First-principles data

r2SCAN run on Al3ReTi2 (P6_3/mmc) finished: cell volume (Z = 2) = 188.9 Å³
PBE+D3(BJ) run on Bi2OS2 (P4/nmm) finished: cell volume (Z = 2) = 215.7 Å³
HSE06 run on RbCa3ZnPAs2 (Pmm2) finished: cell volume (8 atoms) = 252.9 Å³, volume per atom = 31.61 Å³
PBEsol run on HfGe2SiO8 (C2/m) finished: cell volume (24 atoms) = 234.9 Å³, volume per atom = 9.788 Å³
r2SCAN run on Cr3Nb9S16 (P-3m1) finished: cell volume (28 atoms) = 493.1 Å³
r2SCAN+rVV10 run on S6TlYZr (C2/m) finished: cell volume (Z = 4) = 828.7 Å³
LDA run on AgCaGaSr (F-43m) finished: cell volume = 398.5 Å³, number of atoms in the cell = 16
HISS run on Co2Ni5Pd2 (C2/m) (remark: doubtful: the cell isn't fully relaxed) finished: cell volume = 233.8 Å³, number of atoms in the cell = 18, volume per atom = 12.99 Å³
r2SCAN run on Cu3LiZn2 (P-3m1) finished: cell volume = 73.50 Å³, number of formula units Z = 1, volume per atom = 12.25 Å³
r2SCAN run on KBe4AsSe3 (Amm2) finished: cell volume (Z = 2) = 395.1 Å³
r2SCAN run on GaIn2Rh2 (Immm) finished: cell volume = 175.7 Å³, number of atoms in the cell = 10, volume per atom = 17.57 Å³
SevenNet-0 (machine-learned potential) run on Nb10PbSi (C2/m) finished: cell volume = 438.6 Å³, number of atoms in the cell = 24, volume per atom = 18.28 Å³